Simulation summary

PtNi in Pmmn, No. 59; PBEsol+SOC; total spin moment: 0.96 μB per formula unit
Ti$_2$BP in P6$_3$/mmc, No. 194; r2SCAN; total spin moment: 0.00 μB per formula unit
FeNi$_2$MgN in P4/mmm, No. 123; r2SCAN (remark: another spin order may be lower); total spin moment: 2.82 μB per formula unit
RbBa$_2$Pt$_8$ in R3m, No. 160; r2SCAN; total spin moment: 0.00 μB per formula unit
Fe$_2$Pd$_3$ in Cmcm, No. 63; r2SCAN; total spin moment: 7.5 μB per formula unit
Ba2YCu4O8 in Cmmm; r2SCAN0; total spin moment: 1.00 μB per formula unit
Y$_2$Mo$_3$Si$_4$ in P2$_1$/c, No. 14; r2SCAN; total spin moment: 0.00 μB per formula unit
AuTaS$_2$ in P6$_3$/mmc, No. 194; r2SCAN; total spin moment: 0.00 μB per formula unit
CoPt$_3$ in Pm-3m, No. 221; PBEsol; total spin moment: 2.96 μB per formula unit
Sc2Co9Ga in P4/mmm; LDA (remark: another spin order may be lower); total spin moment: 4.02 μB per formula unit
brookite TiO2 in Pbca; r2SCAN; total spin moment: 0.00 μB per formula unit
ScV$_2$O$_4$ in R3m, No. 160; r2SCAN (remark: the magnetic order is undecided); total spin moment: 1.00 μB per formula unit
LiOH in P4/nmm, No. 129; r2SCAN; total spin moment: 0.00 μB per formula unit
Ti$_2$Rh$_3$Ga in C2/m, No. 12; PBEsol; total spin moment: 0.00 μB per formula unit
SrCu$_2$Ga in R-3m, No. 166; r2SCAN; total spin moment: 0.00 μB per formula unit
Nb$_2$Mn in I4/mmm, No. 139; r2SCAN; total spin moment: 0.00 μB per formula unit
K2NiBrCl4 in P4/mmm; r2SCAN+U+rVV10; total spin moment: 1.00 μB per formula unit
PaNp$_2$O$_6$ in Immm, No. 71; r2SCAN+U; total spin moment: 0.00 μB per formula unit
Ba$_2$NiAlF$_9$ in P2$_1$, No. 4; PBE+U (remark: another spin order may be lower); total spin moment: 2.00 μB per formula unit
HfCo3 in Pm-3m; r2SCAN+SOC; total spin moment: 2.79 μB per formula unit
ReIrB$_2$ in P-6m2, No. 187; r2SCAN; total spin moment: 0.00 μB per formula unit
CsCl-type HoRh; AM05 (remark: 4f moments left out); total spin moment: 0.00 μB per formula unit
Ag3NiF6 in P4/mmm; r2SCAN+U; total spin moment: 0.00 μB per formula unit
Mg$_2$PtAl in P6$_3$/mmc, No. 194; r2SCAN; total spin moment: 0.00 μB per formula unit
Li$_3$Ti$_4$O$_9$ in Cm, No. 8; r2SCAN (remark: the magnetic order is undecided); total spin moment: 1.00 μB per formula unit
MgPtMoO$_6$ in P4$_2$nm, No. 102; r2SCAN; total spin moment: 0.00 μB per formula unit
NdPtSb in F-43m, No. 216; PBE (remark: 4f moments left out); total spin moment: 0.00 μB per formula unit
Bi$_2$Te$_3$ in Pnma, No. 62; r2SCAN+D4; total spin moment: 0.00 μB per formula unit
CoMoF$_7$ in Imma, No. 74; r2SCAN+U+rVV10; total spin moment: 0.00 μB per formula unit
Hf$_3$FeCo$_2$ in P-3m1, No. 164; BEEF-vdW (remark: another spin order may be lower); total spin moment: 1.98 μB per formula unit
Ba$_2$UMnS$_4$O$_2$ in I4/mmm, No. 139; SOGGA (remark: another spin order may be lower); total spin moment: 5.0 μB per formula unit
In$_{17}$Al$_{18}$BiP$_{36}$ in Pm, No. 6; r2SCANh; total spin moment: 0.00 μB per formula unit